Simulation summary

Y2MnS4 (yttrium manganese sulfide) [#227] by DFT (LDA) → hole mass (harmonic mean over directions) 0.344 m_e, largest spin moment on one atom 4.010 μB, magnetocrystalline anisotropy (positive for an easy axis) 0.000 meV/atom, magnetocrystalline anisotropy per volume (positive for an easy axis) 0.000 MJ/m³, orbital moment of the most magnetic element 0.006 μB
changchengite (IrBiS), -2.4% uniaxial strain along [001] by DFT (r2SCAN) (remark: doubtful) → hole mass (harmonic mean over directions) 0.415 m_e